DFT results

DFT-PBEsol run on CaSrF4 (Cmcm, #63) finished: cell volume V = 421.0 Å³, number of formula units Z = 4, volume per atom = 17.54 Å³
hybrid DFT (HSE06) run on LiH2PO3S (Cm, #8) finished: conventional cell volume (16 atoms) = 197.8 Å³